First-principles data

formula; space group; functional; result
BiNiO3; P21/m; r2SCAN+U; "unit-cell volume 231.6 Å³; number of atoms in the cell 20"
TiRuOsGe; F-43m; r2SCAN; "cell volume V 222.9 Å³; number of formula units Z 4"
Ge2O6Sn; C2/c; r2SCAN+rVV10; "unit cell volume (36 atoms) 469.8 Å³; volume per atom 13.05 Å³"
ordered Ga0.5Al0.5P; F-43m; MACE-MPA-0 (machine-learned potential); conventional cell volume (64 atoms) 1333 Å³
La3Tl3S3TeSe2; Cm; MACE-MPA-0 (machine-learned potential); volume of the unit cell (Z = 2) 778.8 Å³
CrMoO6; Amm2; MACE-MPA-0 (machine-learned potential); "conventional cell volume 254.5 Å³; number of atoms in the cell 16"
Cd5MgS4Se2; P-3m1; HSE06; unit cell volume (Z = 1) 248.7 Å³
IrNbTa2; Fm-3m; LDA; "volume of the conventional unit cell 256.0 Å³; number of atoms in the cell 16"
CaOs2Al3; P4/mmm; SevenNet-0 (machine-learned potential); cell volume (6 atoms) 100.3 Å³
hexagonal molybdenum ditelluride; -; rev-vdW-DF2; conventional cell volume (Z = 2) 153.8 Å³
Ag8B8CuGdHg14Se32; P-4; r2SCAN+rVV10; "conventional cell volume 1502 Å³; number of atoms in the cell 64"
silicon carbide (SiC); P63/mmc; PET-OMAD-S (machine-learned potential); "unit cell volume 33.37 Å³; number of atoms in the cell 4"